Task: estimate the r2SCAN+D3(BJ) result for orthorhombic Ga8S8Te3Se (Pmm2) (remark: doubtful: it includes the strain energy of another functional's geometry).
Answer: energy of mixing ΔE_mix (reference states: Ga2S2Te and Ga2S2Se, both in space group I41md) 2.001 meV per atom